First-principles data

crystal  space group  method  photon-energy span of the hyperbolic band [eV]  CIELAB chroma  lightness L*  a* value  CIELAB b*  minimum ħω_p over polarizations [eV]
tetragonal ZrHf₄C₄  I4/m  r²SCAN  0.00  7  74  -1  7  3.33
orthorhombic HgGeSe  Cmme  r2SCAN+rVV10  0.14  3  81.5  -1  -2  3.66
MgCu2Sn  Fm-3m  r²SCAN  0.00  3  89  -3  -1  5.84